DFT results

Li4Ti3V3Sb2O16 (space group P1), 121Sb Mössbauer spectrum / r²SCAN / average Mössbauer isomer shift (IS) referenced to InSb -7.03 mm/s
orthorhombic Al₄GaPAs₄ (space group Imm2, No. 44), at 1.5 GPa / GGA-PBEsol / static εr 11.7
triclinic C₂₀H₁₄CuN₁₀O₁₄S₄ (space group P1̄, No. 2) / r2SCAN+rVV10 / electron effective mass 24.00 mₑ
MgNbCoIr (space group F-43m) / r²SCAN / C_abs/V of a small sphere in water (400–700 nm) 7.5 μm²/μm³ / C_abs/V of a small sphere in water (700–1350 nm) 3.9 μm²/μm³
Ag3VO4 (space group C2/c), neutral Ag vacancy, site 4a at 0 0 0, Ag-rich / r²SCAN / unrelaxed defect formation energy 0.86 eV
Zr5Sn4 (space group P63/mcm), (30-34) surface / r²SCAN / specific surface energy 1.45 J/m2
monoclinic CuYSe₂ (space group C2/m, No. 12) / r²SCAN / electronic contribution to the dielectric constant 8.20 / lattice contribution to the static dielectric constant 6.11 / refraction index 2.86 / Δn 0.098 / sub-gap reflectivity R 0.233 / electronic part of the polarisability (αel) 15.6 Å³ per formula unit
Ca2Pt3GaSi4 (space group P-4m2) / r²SCAN / 3p orbital population per Si atom (occupied states) 3.0 / band center ε_3p − EF of occupied Si states -3.92 eV
monoclinic C₅H₁₀ErNO₈ (space group P2₁, No. 4) / r2SCAN+rVV10 (remark: 4f levels left out) / formation energy relative to the convex hull 120 meV per atom / ρ 2.87 g cm⁻³
monoclinic Au₄Cu₂Pd₃ (space group C2/m, No. 12) / r²SCAN / 4d orbital population per Pd atom (occupied states) 9.5 / band center ε_4d − EF of occupied Pd states -2.35 eV / 3d orbital population per Cu atom (occupied states) 9.8 / band center ε_3d − EF of occupied Cu states -2.16 eV / 5d orbital population per Au atom (occupied states) 9.7 / band center ε_5d − EF of occupied Au states -4.35 eV
tetragonal Al₂PtPdBa (space group P4/nmm, No. 129) / r²SCAN / 3p orbital population per Al atom (occupied states) 2.2 / band center ε_3p − EF of occupied Al states -3.01 eV
NpHTeI (space group R3m) / r2SCAN+rVV10 / worst-axis ρ0λ 154 ×10⁻¹⁶ Ω m² / spin polarization P of the electric current 100 %
I4/mmm TiAl3(112) on P63/mmc Ti2AlN(0001) / r2SCAN+rVV10 / W_sep 4.12 J/m2 / shortest nearest-neighbor distance across the interface 2.58 Å / contact potential difference Φ(TiAl₃) − Φ(Ti₂AlN) -0.58 eV
orthorhombic distrontium stannate (Sr₂SnO₄) (space group Cmce, No. 64), missing O atom, site 8f at 0 0.16 0.05 / DD-RSH-CAM (remark: further charges may be stable) / (0/2+) CTL above the VBM 4.13 eV / (0/2+) CTL below the CBM 2.01 eV
orthorhombic Nb₆BaO₁₆ (space group Amm2, No. 38) / HSE / theoretical minimum vertical band gap 3.828 eV
I41/a BaWO4(001) on I4mm Pb2ZrTiO6(110) [perovskite (100)] / r2SCAN+rVV10 with HSE06 band edges / valence band offset of BaWO₄ with respect to Pb₂ZrTiO₆ -2.68 eV
tetragonal holmium oxide chloride (HoOCl) (space group P4/nmm, No. 129), at 300 K / r²SCAN / phonon frequency below which 50% of the heat is carried 84 cm-1 / phonon frequency below which 90% of the heat is carried 440 cm-1
tetragonal AlZnPdRh (space group P4mm, No. 99) / MACE-MPA-0 (machine-learned potential) / volume per atom 14.0 Å^3/atom
ZrNb2WC4 (space group R3m) / HSE12s / theoretical band gap 0.00 eV
hexagonal SnNi₃ / r²SCAN / one-dimensional rms displacement of Ni atoms at 298 K 0.076 Å / one-dimensional rms displacement of Sn atoms at 298 K 0.066 Å
rhombohedral AlPd₄Sc₂La (space group R3̄m, No. 166) / r²SCAN (remark: metallic, and in good metals electrons carry most of the heat) / ratio of bulk modulus to shear modulus 2.83 / compressional wave velocity 4.13 km/s / transverse acoustic velocity 2.02 km/s / mean sound speed 2.27 km/s / θD 252 K / minimum phonon thermal conductivity 0.63 W/mK
Zn2AuInTe4 (space group Pmn21) / AMSET without the carriers' screening of phonons (r2SCAN's bands fitted to HSE06's, with spin-orbit coupling) / p-type carrier mobility at 600 K computed with AMSET 36 cm²/(V s) / p-type PF_max (AMSET, 600 K) 13.3 μW/(cm K²) / S (AMSET, p = 10¹⁹ cm⁻³, T = 600 K) 342 μV K⁻¹ / maximum p-type thermoelectric figure of merit at 600 K (assumed κL) 0.51 / AMSET-calculated p-type mobility at 600 K along the axis with the second-highest mobility 33 cm²/(V s) / hole POP scattering rate at 600 K (undoped crystal) 81.3 per ps
orthorhombic Ga₅Ru₆Ti (space group Cmmm, No. 65) / r²SCAN / bulk elastic modulus 228 GPa
rhombohedral MoS₂ (0001) on rhombohedral ZnTiO₃ (0001) / r2SCAN+rVV10 / W_sep 0.459 J/m2 / shortest nearest-neighbor distance across the interface 2.70 Å / potential step due to the interface dipole -0.539 eV